DFT results

According to r²SCAN+D3(BJ)-ATM, ScAu2Zn in Fm-3m has a cell volume of 275.1 Å³, a number of atoms in the cell of 16 and a volume per atom of 17.20 Å³.
According to DFT (r2SCAN), Nb4C5 in I4/m, tetragonal has a cell volume V (Z = 2) of 219.2 Å³.
At the DFT (PBE) level, CsSrF3 in Pm-3m shows a unit-cell volume of 112.8 Å³ and a number of atoms in the cell of 5.
According to hybrid DFT (HSE06), NaTl2CrCl6 in P-3m1 has a volume of the unit cell of 298.6 Å³, a number of formula units Z of 1 and a volume per atom of 29.86 Å³.
At the DFT (PBEsol) level, GaAlLi2S3Se in P1, triclinic shows a volume of the conventional unit cell of 163.3 Å³ and a number of formula units Z of 1.
At the PET-MAD-S 1.6 (machine-learned potential) level, zinc-blende BP in F-43m shows a unit cell volume of 93.62 Å³ and a number of formula units Z of 4.
At the hybrid DFT (HSE06) level, CoFe2Ge in P4/mmm, tetragonal (remark: doubtful) shows a volume of the unit cell (4 atoms) of 51.34 Å³.
According to r²SCAN+rVV10, Bi2Ge2Se5 in P-3m1, trigonal has a unit cell volume of 233.0 Å³ and a number of formula units Z of 1.
At the AM05 level, Nb6CuAsP in P-6 shows a volume of the conventional unit cell of 144.2 Å³ and a number of formula units Z of 1.
According to DFT (r2SCAN), InAlSiS in Cc, monoclinic has a unit-cell volume (16 atoms) of 388.2 Å³ and a volume per atom of 24.26 Å³.
According to r²SCAN+rVV10, DyHBr2 in R3m, rhombohedral has a volume of the conventional unit cell (hexagonal axes) of 262.6 Å³ and a number of formula units Z of 3.
According to DFT (PBEsol), alpha-SnS in Pnma (remark: doubtful: it relaxed to a cell whose proportions differ from the given one's by over 8%) has a unit cell volume (Z = 4) of 186.7 Å³ and a volume per atom of 23.34 Å³.
At the SG4 level, CdPb3SSe3 in Cm, monoclinic shows a unit-cell volume of 415.4 Å³ and a number of atoms in the cell of 16.
According to DFT (r2SCAN), Ga2Ir2Ba3 in C2/m, monoclinic has a cell volume V (Z = 4) of 817.9 Å³.
According to r²SCAN+rVV10, SnZr2S6 in P-3m1, trigonal has a volume of the unit cell (Z = 1) of 206.1 Å³.
According to DFT (r2SCAN), NbTiScB6 in P6mm, hexagonal has a conventional cell volume of 247.1 Å³ and a number of formula units Z of 3.